DFT results

When tetragonal intermetallic Ti2MnAu in P4/mmm is calculated with r2SCAN, the minimum titanium–manganese bond distance d_min is 2.73 angstrom and the minimum titanium–gold bond distance d_min is 2.85 angstrom.
We ran dielectric-dependent PBE0 on a 4H-SiC channel with an amorphous Ga2O3 dielectric (remark: a learned potential made the glass) and found that its theoretical electronic band gap of the insulating layer is 4.69 eV.
We ran r2SCAN on monoclinic intermetallic Mg2Co3 in C2/m and found that its Drude plasma frequency is 4.84 eV, its square root of the mean-square Fermi velocity is 4.38 ×10⁵ m/s, its λ × ρ0 is 12.3 ×10⁻¹⁶ Ω m², its lowest free-carrier plasma energy is 4.40 eV, its maximum plasma frequency is 5.38 eV and its resistivity–mean free path product along the best axis is 8.30 ×10⁻¹⁶ Ω m².
When macedonite (PbTiO3) is calculated with HSE06, the theoretical Eg^dir is 3.986 eV.
When anatase (TiO2) (+0.75% uniaxial deformation along [100]) is calculated with PBEsol, the lowest ω_opt(Γ) (< 0 if imaginary) is 122.6 cm⁻¹, the direction-averaged optical dielectric constant is 6.671 and the n∞ (orientational average) is 2.583. As measured, unstrained TiO2 (anatase, I41/amd) has an electronic permittivity of 6.25 (at 600 nm) and a refractive index of 2.6 (at 589 nm, natural mineral).
We ran r2SCAN on CaIr12B6 in R-3m and found that its mean atoms-in-molecules (AIM) basin volume for Ca is 13.7 Å3, its mean atoms-in-molecules (AIM) basin volume for Ir is 16.0 Å3 and its mean atoms-in-molecules (AIM) basin volume for B is 6.6 Å3.
We ran r²SCAN, from the optical spectrum on rhombohedral Mg3Zr12N16 (magnesium zirconium nitride) in R-3m and found that its plasma frequency of the Drude term is 2.25 eV.
We ran r2SCAN on tetragonal LiPN2 in P43212 and found that its minimum phosphorus–nitrogen bond distance d_min is 1.63 angstrom and its minimum lithium–nitrogen bond distance d_min is 2.05 angstrom.
When a neutral Zn-on-Cd antisite (ZnCd) in tetragonal MgCdZn2O4 (magnesium cadmium zinc oxide) in I-4 (calculated in a cell of 32 atoms) is calculated with HSE06, the mean radial shift ⟨Δr⟩ of the defect's first neighbours (negative if inward) is -0.162 angstrom and the largest atomic shift in the host crystal is 0.165 angstrom.
We ran r2SCAN on orthorhombic Sc7Au2S2 (scandium gold sulfide) in Imm2 and found that its theoretical E_gap is 0.00 eV.
We ran r2SCAN on X2-Y2SiO5 in C2/c (-2% biaxial strain in the (001) plane) and found that its E_strained − E_unstrained is 8.318 meV/atom and its average in-plane normal stress (+ tensile, − compressive) is -4.728 GPa.
We ran r²SCAN+rVV10 on Ba2NF(10-11) (R-3m) grown on Ho2O3(110) (Ia-3) and found that its interface separation energy is 1.23 J/m², its minimum distance across the interface d_min is 2.22 angstrom and its interface dipole barrier is -1.10 eV.
We ran HSE06 on Zr replacing Hf (ZrHf) in baddeleyite-type HfO2 (remark: shallow levels aren't counted) and found that its upper limit of the stable charge-state range is 0 e and its minimum stable charge is -1 e.
We ran r2SCAN on monoclinic K2PuF7 (potassium plutonium fluoride) in C2/c and found that its E above hull is 0.0 meV/atom, its energy of cohesion is 4.46 eV per atom, its mass per unit volume is 5.08 g/cm³ and its DFT+SOC formation energy is -3.379 eV per atom.
When the (001) orthorhombic Sc5SeS4 surface in Immm (top layer half a plane of ScSe, then S) is calculated with r2SCAN, the scalar surface stress ½ Tr f (positive if tensile) is 1.6 N/m.
We ran r2SCAN on trigonal intermetallic CaScCu2Pb2 in P-3m1 (+1% isotropic strain within the (0001) plane) and found that its lowest ω_opt(Γ) (< 0 if imaginary) is 57.92 cm⁻¹.